Computed values

Calculations on Ag2Ta2O3F6 [P212121] with r²SCAN + SOC yield a valence spin splitting of 3 meV, a conduction spin splitting of 0.00 meV and a conduction spin splitting coefficient α of 0.08 eV Å.
With r²SCAN + SOC, we obtain for C12H32N2O9 [#5] a valence spin splitting of 0.00 meV and a conduction spin splitting of 0.00 meV.
Calculations on BaAuP [P213] with r²SCAN + SOC yield a valence spin splitting of 130 meV, a conduction spin splitting of 85 meV and a conduction spin splitting coefficient α of 1.1 eV Å.
Calculations on C14H13N3O8 [#2] with r²SCAN + SOC yield a valence spin splitting of 0.00 meV, a valence spin splitting coefficient α of 0.00 eV Å, a conduction spin splitting of 0.00 meV and a conduction spin splitting coefficient α of 0.00 eV Å.
Calculations on BaSr2Te3 [P-3m1] with r²SCAN + SOC yield a valence spin splitting of 0.00 meV, a valence spin splitting coefficient α of 0.00 eV Å, a conduction spin splitting of 0.00 meV and a conduction spin splitting coefficient α of 0.00 eV Å.
Calculations on Ca(O2)Br [#12] with r²SCAN + SOC yield a valence spin splitting of 0.00 meV, a valence spin splitting coefficient α of 0.00 eV Å, a conduction spin splitting of 0.00 meV and a conduction spin splitting coefficient α of 0.00 eV Å.
With r²SCAN + SOC, we obtain for Ba2Ti3O8 [#12] a valence spin splitting of 0.00 meV, a valence spin splitting coefficient α of 0.00 eV Å, a conduction spin splitting of 0.00 meV and a conduction spin splitting coefficient α of 0.00 eV Å.
Calculations on Cu2HfBr6 [R-3] with r²SCAN + SOC yield a valence spin splitting of 0.00 meV, a valence spin splitting coefficient α of 0.00 eV Å, a conduction spin splitting of 0.00 meV and a conduction spin splitting coefficient α of 0.00 eV Å.
Calculations on Cs2AgPdCl5 [#123] with r²SCAN + SOC yield a valence spin splitting of 0.00 meV, a valence spin splitting coefficient α of 0.00 eV Å, a conduction spin splitting of 0.00 meV and a conduction spin splitting coefficient α of 0.00 eV Å.
Calculations on RbNaCN2 [P2/c] with r²SCAN + SOC yield a valence spin splitting of 0.00 meV, a valence spin splitting coefficient α of 0.00 eV Å, a conduction spin splitting of 0.00 meV and a conduction spin splitting coefficient α of 0.00 eV Å.
Calculations on SrAl2B28 [#1] with r²SCAN + SOC yield a valence spin splitting of 0.00 meV and a conduction spin splitting of 0.00 meV.
With r²SCAN + SOC, we obtain for VOF3 [#33] a valence spin splitting of 0.00 meV and a conduction spin splitting of 6 meV.
With r²SCAN + SOC, we obtain for TlMgScCl6 [#163] a valence spin splitting of 0.00 meV, a valence spin splitting coefficient α of 0.00 eV Å, a conduction spin splitting of 0.00 meV and a conduction spin splitting coefficient α of 0.00 eV Å.
Calculations on Ca3SnCl8 [R-3m] with r²SCAN + SOC yield a valence spin splitting of 0.00 meV, a valence spin splitting coefficient α of 0.00 eV Å, a conduction spin splitting of 0.00 meV and a conduction spin splitting coefficient α of 0.00 eV Å.
Calculations on BaZr(BO3)2 [#167] with r²SCAN + SOC yield a valence spin splitting of 0.00 meV, a valence spin splitting coefficient α of 0.00 eV Å, a conduction spin splitting of 0.00 meV and a conduction spin splitting coefficient α of 0.00 eV Å.
Calculations on Rb3MgCd2Br9 [#164] with r²SCAN + SOC yield a valence spin splitting of 0.00 meV, a valence spin splitting coefficient α of 0.00 eV Å, a conduction spin splitting of 0.00 meV and a conduction spin splitting coefficient α of 0.00 eV Å.